VO in R-3 by DFT-r2SCAN => formation energy -2.24 eV per atom [experiment: VO (face-centred cubic, Fm-3m): formation enthalpy = -431.8 kJ/mol (298 K)]
α-tin, Co<sub>Sn</sub> defect, 1 in 32 by DFT-r2SCAN => lattice constant a 6.519 Å, mean distance from the doped site to its 4 nearest neighbours 2.543 Å, change in volume per atom -2.203 %
tetragonal zinc titanium nitride (ZnTiN<sub>2</sub>) in I-42d by DFT-r2SCAN => elastic constant (C11) 223 GPa, elastic constant (C12) 139 GPa, elastic constant (C13) 149 GPa, elastic constant (C33) 235 GPa, elastic constant (C44) 87.7 GPa, elastic constant (C66) 79.5 GPa
Mg3Ta2O8 in Cmce, neutral O vacancy, site 16g at 0.24 0.12 0.49, O-rich by DFT-r2SCAN => unrelaxed formation energy 6.68 eV, change of net moment 0.0 μB
trirutile iron tellurate by r²SCAN+U and HSE06 => strongest infrared line 612 cm-1, strongest infrared line's intensity 2389 km/mol, total infrared intensity 9149 km/mol, highest polar longitudinal frequency 774 cm-1
hexagonal Al3 Ni1 Si2 Ti3 in P-62m by DFT-r2SCAN => states at the Fermi level per eV per atom of its element (Ti 3d) 1.42, states at the Fermi level per eV per atom of its element (Ni 3d) 0.55, states at the Fermi level per eV per atom of its element (Al 3p) 0.19, states at the Fermi level per eV per atom of its element (Si 3p) 0.12
tetragonal Ba1 Ga1 Ge1 Zn2 in I4mm by DFT-r2SCAN => reflectance (450 nm) 54 %, reflectance (550 nm) 49 %, reflectance (633 nm) 47 %, reflectance (650 nm) 47 %
PbSiTeO6 in P312 by DFT-r2SCAN => computed smallest direct gap 3.200 eV
tetragonal Mg2 Zn1 Zr2 in I4/mmm by DFT-r2SCAN => states at the Fermi level per eV per atom of its element (Zr 4d) 1.13, states at the Fermi level per eV per atom of its element (Zn 3d) 0.013
tetragonal Fe1 In1 Zr2 in P4/mmm by DFT-r2SCAN => unscreened plasma energy of free electrons 3.39 eV, lowest plasmon 13.81 eV, sunlight absorbed by an opaque piece 46 %, daylight through a 10 nm film 18 %, width of hyperbolic range 0.00 eV, mean interband ε2 from 800 to 2500 nm 26
Sb2TeO6 in Cmce by DFT-PBEsol => mean electron effective mass 0.40 electron masses
monoclinic C3 Mg1 S6 Ta6 in C2/m by DFT-r2SCAN => absorption of a small sphere in water (400 to 700 nm) 13 μm²/μm³, absorption of a small sphere in water (700 to 1350 nm) 13 μm²/μm³
cubic rhodium triarsenide (RhAs<sub>3</sub>) in Im-3 by r²SCAN+rVV10 => bulk modulus 133 GPa [experiment: bulk modulus = 130 GPa (skutterudite)]
monoclinic Cd1 Ge1 O8 P2 in C2/m by DFT-r2SCAN => formation energy -2.11 eV per atom
trigonal S4 Se2 Ta2 W1 in P3m1 by r²SCAN+rVV10 => magnetisation 0.081 T, spin polarisation at Fermi level -46 %
rhombohedral As2 Mg1 Te4 in R-3m by r²SCAN+rVV10 => isochoric specific heat at 298 K 0.248 J/(g K)
Ba2Cu2PaSe5 in C2/m by r²SCAN+rVV10 => energy above hull 0.0 meV/atom, cohesive energy 4.89 eV/atom, density 6.57 g/cm³, formation energy with spin-orbit coupling -1.576 eV/atom
monoclinic Nb2 Ta1 Te6 in Cm by r²SCAN+rVV10 => nearest neighbours (Nb–Te) 2.67 Å, nearest neighbours (Ta–Te) 2.67 Å
Sr3Sn2VO9 in C2/m by r²SCAN+U shifted to the HSE06 gap => refractive index at 589 nm (at 8° from b) 1.98, refractive index at 589 nm (at 39° from c) 1.98, refractive index at 589 nm (at 39° from a) 2.08
Pm-3n Mo<sub>3</sub>Ga(100)/Pnma NiSi(001) stack by r²SCAN+rVV10 => work of separation 4.43 J/m², shortest distance across 2.41 Å, contact potential -0.402 eV
In2Te in P-3m1, interstitial N by r²SCAN+rVV10 => binding energy of one added N atom -0.84 eV, volume that one added N atom takes up 9.3 Å³, change of the cell's net moment with one N atom added 0.00 μB
orthorhombic Ag2 Pd1 S1 in Cmcm by DFT-r2SCAN => highest phonon frequency 343 cm-1
DyPSe3S in P-1, interstitial Dy by r²SCAN+rVV10 with HSE06 band edges (remark: further charges may be stable; 4f levels left out) => transition level above valence band (+3/+1) 0.62 eV, transition level below conduction band (+3/+1) 1.50 eV, transition level above valence band (+1/0) 1.80 eV, transition level below conduction band (+1/0) 0.33 eV
tetragonal Al1 Ga1 S4 Sr1 in P4/nbm, Mg<sub>Al</sub> defect by r²SCAN with HSE06 band edges (remark: further charges may be stable) => zero phonon line (electron capture at charge 0) 2.79 eV, relaxation energy (electron capture at charge 0) 0.69 eV, mean phonon energy (electron capture at charge 0) 30 meV, lower bound on the Huang Rhys factor (electron capture at charge 0) 23.1, classical barrier to nonradiative capture (electron capture at charge 0) 1.59 eV, emission peak if radiative (electron capture at charge 0) 2.10 eV
B2 TiOs in Pm-3m by DFT-r2SCAN => plasma frequency 4.22 eV, rms Fermi velocity 7.83 ×10⁵ m/s, resistivity times mean free path 21.9 ×10⁻¹⁶ Ω m²
TiBr2 in P-3m1 by r²SCAN+U+rVV10 => mean Bader charge (Ti) 1.46 e, mean Bader charge (Br) -0.73 e
tetragonal Ba2 Lu2 O5 in P4/mmm by r²SCAN+D4 => computed smallest direct gap 2.443 eV
tetragonal Hg4 S1 Te3 in P-4m2 by r²SCAN+rVV10 => volume 32.3 Å³ per atom
rhombohedral Al1 Fe1 La2 O6 in R-3m, 2 + 2 superlattice by vdW-DF2 (remark: doubtful: it includes the strain energy of another functional's geometry) => formation energy -3.12 eV per atom
tetragonal Al1 La1 Si1 in I-4m2 by DFT-r2SCAN => elastic constant (C11) 127 GPa, elastic constant (C12) 52.7 GPa, elastic constant (C13) 47.7 GPa, elastic constant (C33) 185 GPa, elastic constant (C44) 65.3 GPa, elastic constant (C66) 72.4 GPa
tetragonal Co1 Fe1 Gd1 Si2 in I-4m2 by DFT-r2SCAN => interband ε2 (3 eV) 12, interband ε2 (5 eV) 7.7
tetragonal Li1 O4 Tl1 Zn2 in I-42m by r²SCAN shifted to the HSE06 gap => refractive index at long wavelengths 2.15, electronic permittivity 4.60, refractive index at 589 nm 2.44, birefringence at long wavelengths 0.010, birefringence at 589 nm 0.013, onset of direct absorption at 1 per μm 1.85 eV